YAgW₂O₈ in C2/m, evaluated at temperature T = 300 K / r2SCAN meta-GGA / median mean free path of heat-carrying phonons: 3.6 nm / median speed of heat-carrying phonons: 1.7 km/s / median τ of heat-carrying phonons: 2.6 ps
TaW₂ in I4/mmm, neutral tungsten monovacancy (VW), 27-site supercell / HSE06 hybrid DFT / density of states within about 0.4 eV of the Fermi energy: 0.399 states/eV per atom
tin telluride (SnTe) in Pnma / r2SCAN+rVV10 / density: 6.32 g cm⁻³ / formation energy with respect to competing phases: 14 meV atom⁻¹ / cohesive energy per atom: 3.22 eV/atom [lab value: SnTe (Fm-3m): density = 6.48 g/cm³, cohesive energy = 568 kJ/mol (heats of formation)]
InAlTe₃ in Cc, silicon-for-aluminum substitution (SiAl) / r2SCAN+rVV10 with HSE06 band edges / zero-phonon line (ZPL) for hole capture at q = 0: 1.16 eV / reorganization energy for hole capture by the q = 0 defect: 0.41 eV / mean phonon energy ħω for hole capture at q = 0: 15 meV / Huang–Rhys factor (lower bound) for hole capture in the 0 charge state: 28.1 / classical NMP hole-capture barrier (initial charge state 0): 0.34 eV / PL peak position for radiative hole capture by the 0 charge state: 0.75 eV